Simulation summary

Bi<sub>3</sub>NiRh<sub>4</sub>Sr<sub>2</sub> [P-4m2]
functional: MACE-MPA-0 (machine-learned potential)
bulk modulus B: 74 GPa

RhBiSbO<sub>6</sub> [P-31c]
functional: r2SCAN
bulk modulus of elasticity: 118 GPa

Mn<sub>2</sub>CaO<sub>3</sub> [Cmmm]
functional: r2SCAN
magnetic moment: 1.3 μB/atom

Y2Rh2Zn [C2/c], (010) surface, 10.6 Å film
functional: r2SCAN
average nearest-neighbor distance: 2.615 angstrom
slab thickness d between the centres of the outermost atoms: 9.424 angstrom
minimum interatomic distance: 2.513 angstrom

Zn<sub>6</sub>Ni<sub>3</sub>RhCo<sub>2</sub> [Immm]
functional: HSE06
calculated band gap: 0.0 eV

BaBe2As2 [I4/mmm]
functional: r2SCAN
electron band mass: 0.49 mₑ

Ti3Rh4In [Pmma]
functional: r2SCAN
(ρλ)_max (worst transport axis): 35.2 ×10⁻¹⁶ Ω m²

NiSrOS [P4/nmm]
functional: HSE06
calculated direct gap E<sub>g</sub>^dir: 2.74 eV